Calculated properties

compound & space group & functional & shear modulus [GPa] & Young's modulus [GPa] & Poisson ratio & density [g/cm³] & hydrostatic bulk modulus [GPa] & universal anisotropy index \\
\hline
Ba2Ga3Ge & Pmm2 & DFT (r2SCAN) & 36.6 & 86.4 & 0.18 & 5.44 & 44.7 & 0.11 \\
Sc4C2S & Cmcm & DFT (r2SCAN) & 81.1 & 199 & 0.22 & 3.61 & 120 & 0.13 \\